Simulation summary

According to r2SCAN, AuPdLi₂ (space group Fm3̄m) has a 300 K resistivity of 8-nm-wide square nanowires calculated with the r²SCAN functional of 14.8 μΩ cm.
At the r2SCAN level, Tc₃Mo₂Nb₃ (space group Pmmm) shows a 300 K resistivity of 8-nm-wide square nanowires calculated with the r²SCAN functional of 18.4 μΩ cm.